First-principles data

crystal & space group & functional & remark & result \\
\hline
Ti2TaV3C4 & P-3m1 & HSE06 & - & unit cell volume (Z = 1) 114.9 Å³ \\
ordered PbS0.4Se0.4Te0.2 & C2/m & PET-OMAD-S (machine-learned potential) & - & cell volume V (20 atoms) 568.0 Å³ \\
MgH12TeO9 & R3 & MACE-MPA-0 (machine-learned potential) & - & unit cell volume (hexagonal axes) 637.0 Å³; number of atoms in the cell 69 \\
Pd4AgHg2 & Immm & r2SCAN & - & cell volume V (Z = 2) 233.5 Å³ \\
FeCoHfSi2 & I-4m2 & PBEsol & - & unit-cell volume (10 atoms) 131.1 Å³ \\
TiRuO3 & R3c & PBE & - & unit cell volume (hexagonal axes, 30 atoms) 312.1 Å³ \\
PbSi4Ge5 & R3m & LDA & - & unit cell volume (hexagonal axes, 30 atoms) 689.1 Å³ \\
AgAuSnO2 & C2/c & r2SCAN & - & cell volume (Z = 4) 338.5 Å³ \\
Sn2PbSi5 & Cm & LAK & - & cell volume (16 atoms) 427.3 Å³; volume per atom 26.71 Å³ \\
InB3N4 & P-43m & PET-MAD-S 1.6 (machine-learned potential) & - & unit cell volume (Z = 1) 64.40 Å³; volume per atom 8.049 Å³ \\
Nb2V3Ni & R-3m & r2SCAN & - & volume of the conventional unit cell (hexagonal axes) 260.5 Å³; number of atoms in the cell 18 \\
AuSb2Se & C2/m & r2SCAN & - & unit cell volume (Z = 2) 195.2 Å³ \\
ordered GaAs0.75P0.25 & P-43m & PBEsol & - & cell volume V 178.8 Å³; number of atoms in the cell 8; volume per atom 22.35 Å³ \\
Ga5P3As2 & R3m & GFN1-xTB (tight binding) & - & conventional cell volume (hexagonal axes) 690.9 Å³; number of formula units Z 3 \\
PbCd2SeTe2 & Cm & r2SCAN & - & conventional cell volume 803.5 Å³; number of formula units Z 4 \\
B11 TiCu & - & EAM (force field) & - & cell volume V (4 atoms) 59.39 Å³ \\
FeCo2Ga4 & I4/mmm & HISS & doubtful: the cell isn't fully relaxed & volume of the unit cell 196.2 Å³; number of formula units Z 2 \\
ZrSSe & R3m & rev-vdW-DF2 & - & conventional cell volume (hexagonal axes) 216.0 Å³; number of formula units Z 3 \\
NaLiCu2F6 & Pc & r2SCAN & - & cell volume 225.8 Å³; number of formula units Z 2; volume per atom 11.29 Å³ \\
Fe3NiPt4 & Pmma & r2SCAN & - & cell volume V (Z = 2) 219.4 Å³ \\
AgSbS2 & C2 & r2SCAN+rVV10 & - & unit cell volume (Z = 2) 179.4 Å³; volume per atom 22.42 Å³ \\
Ga2Al3P2As3 & Cm & MACE-MPA-0+D3(BJ) (machine-learned potential) & - & volume of the conventional unit cell 434.4 Å³; number of atoms in the cell 20; volume per atom 21.72 Å³ \\
V5Ga & Cmmm & PET-MAD-S 1.6 (machine-learned potential) & - & cell volume (12 atoms) 161.8 Å³; volume per atom 13.49 Å³ \\
AgZnSn & I4/mmm & r2SCAN & - & volume of the unit cell 237.5 Å³; number of atoms in the cell 12 \\
NaZn2AlO4 & I-42m & HSE06 & - & unit-cell volume (16 atoms) 191.0 Å³ \\
Ta2W2Co & I4/mmm & r2SCAN & not the ground state & cell volume V (10 atoms) 158.2 Å³ \\
Sc6WO12 & R-3 & PET-OMAD-S+D3(BJ) (machine-learned potential) & - & volume of the unit cell (hexagonal axes, 57 atoms) 626.3 Å³ \\
LiCu2Bi8Sb & P3m1 & r2SCAN+rVV10 & - & volume of the conventional unit cell 357.1 Å³; number of formula units Z 1 \\
Be2Zn2Se3S & Cm & r2SCAN & - & cell volume 304.8 Å³; number of formula units Z 2; volume per atom 19.05 Å³ \\
YZn11Al & Imm2 & r2SCAN & - & cell volume V (26 atoms) 396.2 Å³ \\
Mn2Ru3Al & Cmmm & r2SCAN & - & cell volume 159.7 Å³; number of formula units Z 2 \\
B2 PdCu & Pm-3m & r2SCAN & - & unit cell volume (2 atoms) 26.45 Å³; volume per atom 13.23 Å³ \\